Computed values

Crystal	Symmetry	Theory	Remark	Result
HgNbTa$_2$	P4/nmm	DFT (r2SCAN)	-	magnetic moment 0.00 μB/formula unit
IrTi$_2$	I4/mmm	DFT (r2SCAN)	-	magnetic moment per formula unit 0.00 μB
Ti$_4$LaSe$_8$	R$\bar{3}$m	DFT (r2SCAN)	the magnetic order is undecided	total magnetic moment 2.87 μB/formula unit
Ti$_2$ZrN$_4$	Pnma	DFT (r2SCAN)	-	magnetic moment per formula unit 0.00 μB
TaCs3Te4	P-421c	DFT (r2SCAN)	-	total magnetic moment 0.00 μB/formula unit
MnZr$_6$Te$_2$	P$\bar{6}$2m	DFT-PBE	-	magnetic moment per formula unit 1.46 μB
Pd$_3$Ni$_2$La	P6/mmm	DFT (r2SCAN)	-	magnetic moment 1.33 μB per formula unit
Mn2Fe3	C2/m	rev-vdW-DF2	another spin order may be lower	total spin moment 7.56 μB/formula unit